| crystal | symmetry | method | theoretical band gap including spin-orbit coupling [eV] |
|---|---|---|---|
| Y2PtAu | Fm-3m | r2SCAN meta-GGA | 0.00 |